DFT results

* BaSrSnTe3 [C2/m, no. 12]: PBEsol ε(0) 23.9
* gallium nitride (GaN) [R3m, no. 160], +1.6% biaxial strain in the (0001) plane, other dimensions held: PBEsol ε(0) 11.1; vs lab value: unstrained GaN (wurtzite, P63mc): static permittivity 8.9 (298 K)
* KLaGeF6 [P3]: r2SCAN ε(0) 10.6
* ZnAl2TiO6 [R3]: r2SCAN ε(0) 16.4
* BaCu2SiSeS3 [P1, no. 1]: r2SCAN ε(0) 9.6
* Rb3AlO3 [C2/m, no. 12]: r2SCAN ε(0) 8.7
* Cu2Al2SeS3 [C2, no. 5]: r²SCANh ε(0) 7.7
* UB4O8 [C2/c, no. 15]: r²SCAN+U and HSE06 ε(0) 12.4
* Rb3NbSeSTe2 [Cm, no. 8]: PBEsol ε(0) 8.2
* Mg2FeTeO6 [P1]: r²SCAN+U and HSE06 ε(0) 10.4
* AgFeV2O7 [P-1, no. 2]: r²SCAN+U and HSE06 ε(0) 14.8
* beryllium telluride (BeTe) [F-43m, no. 216]: PBE+D3 ε(0) 8.4